{"formula": "titanium tantalum selenide Ti₃TaSe₈", "sg": "R-3m", "xc": "r²SCAN+rVV10", "principal EFG component V_zz at the Ti site [×10²¹ V/m²]": -2.79, "electric field gradient asymmetry η at the titanium nucleus": 0.35, "magnitude of C_Q(Ti) [MHz]": 16.7, "position of the highest-frequency peak in the titanium NQR spectrum [MHz]": 3.53, "principal EFG component V_zz at the Ta site [×10²¹ V/m²]": -13.5, "electric field gradient asymmetry η at the tantalum nucleus": 0.00}
{"formula": "intermetallic Ca₃AgZn", "sg": "Pmc2₁", "xc": "r2SCAN", "V/N [Å³ per atom]": 28.6}
{"formula": "intermetallic BaAu₁₂", "sg": "C2/m", "xc": "r2SCAN", "density of states within about 0.4 eV of the Fermi energy [states/eV per atom]": 0.233}
{"formula": "ordered ScIn₀.₈Al₀.₂", "sg": "P4/mmm", "xc": "r2SCAN", "logarithmic volume derivative of the magnetic moment": 0.67, "bulk modulus of elasticity [GPa]": 73.6}
{"formula": "yttrium nickel zinc silicide Y₂NiZnSi₂", "sg": "P-6m2", "xc": "r2SCAN", "theoretical density [g/cc]": 5.25, "signed distance to the hull of all other phases (positive above) [meV/atom]": 19, "energy of cohesion [eV/atom]": 4.72, "Fermi-level density of states [per eV per atom]": 0.61}
{"formula": "intermetallic MgIn₆Ga₈", "sg": "R-3", "xc": "r2SCAN", "450 nm reflectance [%]": 87, "550 nm reflectance [%]": 86, "633 nm reflectance [%]": 85, "650 nm reflectance [%]": 85}
{"formula": "TiO₂(101) [I4₁/amd]/cubic La₂Hf₂O₇(110) heterointerface", "xc": "r²SCAN+rVV10 with HSE06 band edges", "hole barrier from TiO₂ into La₂Hf₂O₇ [eV]": -0.31, "electron barrier from La₂Hf₂O₇ into TiO₂ [eV]": -2.62}
{"formula": "Ba4AgP", "sg": "P2/m", "xc": "r2SCAN", "computed E_gap [eV]": 0.00}
{"formula": "rubidium potassium copper chloride Rb₂KCu₃Cl₆", "sg": "C2/m", "xc": "PBEsol", "heat of formation [eV/atom]": -1.18}
{"formula": "Hf2ZrSn2Se10", "sg": "P-3m1", "case": "-2% biaxial strain in the (0001) plane", "xc": "LDA", "remark": "doubtful: the gap is so narrow that the bands may be crossed or inverted", "computed E_gap [eV]": 0.07}
{"formula": "PuNi3-type YNi₃", "xc": "r2SCAN", "remark": "metallic, and in good metals electrons carry most of the heat", "ratio of bulk modulus to shear modulus": 2.42, "P-wave velocity V_P [km s⁻¹]": 5.36, "shear-wave speed c_s [km s⁻¹]": 2.77, "Debye velocity [km s⁻¹]": 3.10, "Θ_D [K]": 381, "κ_ph,min [W m⁻¹ K⁻¹]": 1.0}
{"formula": "lithium gallium neptunium chloride LiGaNpCl₆", "sg": "P4₂nm", "xc": "r²SCAN+U", "V/N [Å³ per atom]": 28.1}